First-principles data

Within N12, Al₅NAs₂Bi₂ (space group R3m, no. 160) is found to have a cell volume V (hexagonal axes) of 683.6 Å³ and a number of formula units Z of 3.
SnHfSiO₆ (space group P2, no. 3) was studied in SevenNet-l3i5 (machine-learned potential), where its cell volume V (Z = 1) equals 184.4 Å³.
Within MACE-MPA-0 (machine-learned potential), GeSiO4 (space group C2221) is found to have a cell volume V of 376.2 Å³, a number of formula units Z of 4 and a volume per atom of 15.67 Å³.
Within HSEsol, Mn2ZnAs2 (space group P-3m1) is found to have a cell volume V (Z = 1) of 98.10 Å³.
Within DFT (r2SCAN), Sc₄Ta₂C₅ (space group C2/m, no. 12) is found to have a cell volume V of 879.8 Å³, a number of formula units Z of 6 and a volume per atom of 13.33 Å³.
Within DFT (r2SCAN), Na₂PbNiO₄ (space group P2/m, no. 10) is found to have a cell volume V of 94.88 Å³ and a number of atoms in the cell of 8.
Within MS2, CsRb₂Bi (space group Fm3̄m, no. 225) is found to have a cell volume V of 752.7 Å³, a number of formula units Z of 4 and a volume per atom of 47.04 Å³.
Within DFT (r2SCAN), SrRhZn (space group P4/nmm, no. 129) is found to have a cell volume V (Z = 2) of 141.7 Å³.
Na₂MnFeO₄ (space group P2/c, no. 13) was studied in DFT (r2SCAN), where its cell volume V equals 167.8 Å³, its number of formula units Z equals 2 and its volume per atom equals 10.49 Å³.
Within hybrid DFT (HSE06), Y2AlInN4 (space group Cmmm) is found to have a cell volume V of 205.5 Å³, a number of formula units Z of 2 and a volume per atom of 12.84 Å³.
K₂Hf₂O₅ (space group Pnna, no. 52) was studied in DFT (r2SCAN), where its cell volume V (Z = 4) equals 540.4 Å³.
Within DFT (PBE), PdSn₂ (space group Fm3̄m, no. 225) is found to have a cell volume V of 281.3 Å³ and a number of formula units Z of 4.
Within DFT (PBE), B2 CoHf (remark: not the ground state) is found to have a cell volume V of 31.82 Å³, a number of atoms in the cell of 2 and a volume per atom of 15.91 Å³.
Within DFT (r2SCAN), LaBi₁₂Sc₁₁O₃₆ (space group P1, no. 1) is found to have a cell volume V (60 atoms) of 835.8 Å³.
Within DFT (r2SCAN), Ba8YNi (space group P-3m1) is found to have a cell volume V (Z = 2) of 1092 Å³ and a volume per atom of 54.60 Å³.
Within PBEsol+U, Ca2USb2O10 (space group C2/m) is found to have a cell volume V (30 atoms) of 422.6 Å³.
Cs₂AuVS₄ (space group Fddd, no. 70) was studied in r2SCAN+rVV10, where its cell volume V (Z = 8) equals 1908 Å³ and its volume per atom equals 29.81 Å³.
Within DFT (PBEsol), LiCuMgS2 (space group P3m1) is found to have a cell volume V of 76.15 Å³ and a number of formula units Z of 1.
Within DFT (PBEsol), calcium orthostannate (Ca₂SnO₄) (space group I4/mmm, no. 139) is found to have a cell volume V of 191.9 Å³ and a number of atoms in the cell of 14.
KFeCrV₂O₈(OH) (space group P2₁/m, no. 11) was studied in DFT (r2SCAN), where its cell volume V (30 atoms) equals 382.5 Å³ and its volume per atom equals 12.75 Å³.
Within HSEsol, GdAgGe (space group P-62m) is found to have a cell volume V (9 atoms) of 184.8 Å³ and a volume per atom of 20.53 Å³.
Ti2MnFePt2Ga2 (space group P-4m2) was studied in DFT (r2SCAN), where its cell volume V (Z = 1) equals 115.6 Å³.
Ga₃AsSe₃ (space group Pc, no. 7) was studied in r2SCAN+rVV10, where its cell volume V equals 337.1 Å³, its number of atoms in the cell equals 14 and its volume per atom equals 24.08 Å³.
ZnBe(SeCN)4 (space group P-4) was studied in DFT (r2SCAN), where its cell volume V equals 335.3 Å³, its number of atoms in the cell equals 14 and its volume per atom equals 23.95 Å³.
Mg3Hg3S4Te2 (space group P3m1) was studied in rev-vdW-DF2, where its cell volume V (Z = 1) equals 335.0 Å³ and its volume per atom equals 27.92 Å³.
Within N12, CeRu₄Sn₆ (space group I4̄2m, no. 121) is found to have a cell volume V of 454.9 Å³, a number of formula units Z of 2 and a volume per atom of 20.68 Å³.
Within MACE-MPA-0 (machine-learned potential), Nb₂TiSiC₄ (space group P3m1, no. 156) is found to have a cell volume V (8 atoms) of 103.7 Å³.
ScCrB₄ (space group Pmmm, no. 47) was studied in MACE-MPA-0 (machine-learned potential), where its cell volume V (6 atoms) equals 51.89 Å³ and its volume per atom equals 8.648 Å³.
NaSn₃ (space group Pm3̄m, no. 221) was studied in DFT (r2SCAN), where its cell volume V (Z = 1) equals 104.1 Å³ and its volume per atom equals 26.03 Å³.
Within DFT (LDA), Cs₃BaH₅ (space group P3̄m1, no. 164) is found to have a cell volume V (18 atoms) of 435.1 Å³.
Within PET-OMAD-S (machine-learned potential), HfTa₂C₃ (space group P2/m, no. 10) is found to have a cell volume V (12 atoms) of 135.6 Å³.
Within DFT (PBE), PdPt₂Ni₉ (space group Cmmm, no. 65) is found to have a cell volume V of 292.1 Å³, a number of formula units Z of 2 and a volume per atom of 12.17 Å³.